First-principles data

BiI2Br (Imm2) by r2SCAN meta-GGA -> density-of-states mass of the holes 5.23 mₑ, holes' distance to the next band at their edge 0.35 eV, holes' least distance to the next band, among the states near their edge 0.10 eV